First-principles data

Ba3Ca2Bi3 [No. 193], face: (0 0 1) by a learned potential, on slabs that it relaxed and DFT didn't -> mean surface energy of the equilibrium shape, from slabs that a learned potential relaxed and DFT didn't 0.52 J/m², share of the equilibrium shape on its main form of face, from slabs that a learned potential relaxed and DFT didn't 46 %, flatness of the equilibrium shape, from slabs that a learned potential relaxed and DFT didn't 1, elongation of the equilibrium shape, from slabs that a learned potential relaxed and DFT didn't 1, sphericity of the equilibrium shape, from slabs that a learned potential relaxed and DFT didn't 0.94, share of the equilibrium shape on {001}, from slabs that a learned potential relaxed and DFT didn't 12 %
KZr4In3 [No. 115] by a learned potential, on slabs that it relaxed and DFT didn't -> mean surface energy of the equilibrium shape, from slabs that a learned potential relaxed and DFT didn't 0.29 J/m², share of the equilibrium shape on its main form of face, from slabs that a learned potential relaxed and DFT didn't 82 %, flatness of the equilibrium shape, from slabs that a learned potential relaxed and DFT didn't 8.6, elongation of the equilibrium shape, from slabs that a learned potential relaxed and DFT didn't 1, sphericity of the equilibrium shape, from slabs that a learned potential relaxed and DFT didn't 0.48